compound & space group & case & theory & remark & result & observed \\
\hline
ScSnF7 & P21/c & at 300 K & r²SCAN & - & lattice heat conductivity 2.0 W m⁻¹ K⁻¹; κ_L (isotopically pure) 2.0 W m⁻¹ K⁻¹; phonon thermal conductivity for a grain size of 100 nm 1.8 W m⁻¹ K⁻¹; phononic thermal diffusivity 0.75 mm²/s; constant-volume heat capacity 2.62 MJ/(m³ K); heat-capacity-weighted anharmonic phonon linewidth as a percentage of frequency 3.8 & - \\
trigonal LaNi2ScSi2 & P-3m1 & - & r²SCAN & - & unscreened plasma energy of the conduction electrons 3.82 eV; smallest principal value of unscreened ħω_p 3.43 eV; lowest plasmon frequency 14.88 eV; solar absorptivity of the opaque material 52 %; visible light transmission (VLT) through a 10 nm film 33 %; width of the hyperbolic region 0.00 eV & - \\
monoclinic K2SSeTeZn2 & Cm & - & GGA-PBEsol & - & effective mass of electrons 0.22 m0 & - \\
tetragonal AgF6PbRh & P4_2nm & - & r²SCAN & - & silver 4d occupation number per atom 9.9; band center ε_4d − E_VBM of occupied Ag states -1.40 eV; lead 6s occupation number per atom 1.9; band center ε_6s − E_VBM of occupied Pb states -6.04 eV; lead 6p occupation number per atom 0.6; band center ε_6p − E_VBM of occupied Pb states -5.22 eV & - \\
tetragonal CsF4KSn & I4mm & - & r2SCAN+rVV10 & - & m_e* (DOS) 5.0 m0; electron effective density of states (Nc) at 300 K 2.8e+20 cm⁻³; splitting between the lowest and second-lowest conduction bands 1.42 eV; hole effective mass 2.3 m0; valence band DOS mass 3.9 m0; effective density of states in the valence band at 300 K 1.9e+20 cm⁻³ & - \\
tetragonal Ga4RhSc5 & P4/mmm & - & r²SCAN & - & worst-axis ρ_0λ 30.8 ×10⁻¹⁶ Ω m² & - \\
orthorhombic Al2MgO4 & Cmcm & mobile electrons & HSE06 with spin–orbit coupling & - & maximum S²σ/τ at 300 K 2.5 ×10¹⁰ W/(m K² s); maximum S²σ/τ at 600 K 7.1 ×10¹⁰ W/(m K² s); maximum S²σ/τ at 900 K 13 ×10¹⁰ W/(m K² s) & - \\
trigonal Cl9K3Mn2Sr & P-3m1 & - & r2SCAN+U+rVV10 shifted to the HSE06 gap & - & refractive index extrapolated to infinite wavelength 1.67; ε_inf 2.77; index of refraction n for 589 nm light 1.69; Δn (long-wavelength limit) 0.009; birefringence at 589 nm 0.009; ν_d 40 & - \\
orthorhombic ordered Ba0.5Sr0.5Ag5 & Pmmm & - & r²SCAN & - & Ba 5d projected DOS at the Fermi level (states/eV per Ba atom) 0.86; Sr 4d projected DOS at the Fermi level (states/eV per Sr atom) 0.61; Ag 4d projected DOS at the Fermi level (states/eV per Ag atom) 0.050 & - \\
cubic AlIr7 & Fm-3m & neutral Ir-on-Al antisite, 32-atom cell & rev-vdW-DF2 & - & density of states within about 0.4 eV of the Fermi energy 0.826 states/eV per atom & - \\
Ti3SiC2 & P63/mmc & (10-10) surface & r²SCAN & - & work function 4.01 eV & Ti3SiC2 (P63/mmc): work function 5.07 eV \\
monoclinic CdK2O7P2 & C2/c & - & r²SCAN & - & hole effective mass at 4° from the a axis 2.1 m0; hole effective mass along b 4.4 m0; hole effective mass at 4 degrees from the direction perpendicular to the ab plane 6.9 m0 & - \\
L10 CoNi & - & started as P4/mmm & GGA-PBEsol & - & ΔE_f 0.01 eV atom⁻¹ & - \\
orthorhombic BeMnS3Tl & Cmcm & - & r²SCAN & - & effective mass of electrons 1.30 m0 & - \\
monoclinic CaS4ScY2 & P2/m & - & r²SCAN & - & second-order elastic constant C46 25.2 GPa & - \\
BaGa2Sn6 & P4/mmm & - & r²SCAN & - & magnitude of the Ga quadrupole coupling constant 4.73 MHz; highest Ga NQR frequency 2.37 MHz & - \\
CdAlAsSe & R3m & - & GW (G₀W₀@r2SCAN) & - & calculated direct band gap 2.33 eV; quasiparticle residue at the top of the valence band 0.77; CBM quasiparticle weight Z 0.80; bandgap calculated with spin–orbit coupling (SOC) 2.22 eV; calculated SOC-corrected minimum direct gap 2.22 eV & - \\
InGaBP3 & P3m1 & - & WC & doubtful: the gap is so narrow that the bands may be inverted & effective mass of electrons 0.12 m0 & - \\
monoclinic Al5Ga2Mg4 & P2/m & - & r²SCAN & - & Ga 4s projected DOS at the Fermi level (states/eV per Ga atom) 0.091; Ga 4p projected DOS at the Fermi level (states/eV per Ga atom) 0.41; Al 3p projected DOS at the Fermi level (states/eV per Al atom) 0.43 & - \\
trigonal MoNbO6Pa & P-31c & - & r2SCAN+U & - & EFG V_zz (Nb) 6.92 ×10²¹ V/m²; η of the EFG at Nb 0.44; magnitude of the Nb quadrupole coupling constant 53.5 MHz; highest Nb NQR frequency 8.78 MHz; EFG V_zz (Mo) -3.62 ×10²¹ V/m²; η of the EFG at Mo 0.60 & - \\
amorphous Si62Al38 oxide & - & - & r2SCAN+rVV10 & a learned potential made the glass; this method failed its lab check; its conductivities tend to be low & κ_AF at 600 K 1.10 W m⁻¹ K⁻¹ & - \\
monoclinic Au8GaK4 & C2/m & - & r²SCAN & - & worst-axis ρ_0λ 74.7 ×10⁻¹⁶ Ω m² & - \\
tetragonal GdIrOsSi2 & I-4m2 & - & r²SCAN & - & ΔE_f -0.98 eV atom⁻¹ & - \\
tetragonal FeHfNiV & P4mm & - & r²SCAN & - & density 10.58 g/cm^3; mean nearest-neighbor separation 2.516 Å; cell parameter a 2.887 Å; c-axis length 6.480 Å; average distance d_avg from Fe to the 13 nearest atoms 2.688 Å & - \\